Simulation summary

crystal; symmetry; theory; DOS(EF) [per eV per atom]
NbNi2TeSe2; P21/m; r2SCAN+rVV10; 0.37
PuB2; P6/mmm; r2SCAN; 0.76
Y2RuAl3; R-3m; r2SCAN; 0.64
Sc2Zr3Rh2; C2/m; r2SCAN; 1.03